Calculated properties

According to WC, KCsS in P63/mmc has a unit cell volume of 202.6 Å³, a number of formula units Z of 2 and a volume per atom of 33.77 Å³.